* Sc4Si3 (Pmc21, No. 26): DFT-r2SCAN (remark: the magnetic order is undecided) net moment per formula unit 1.07 μB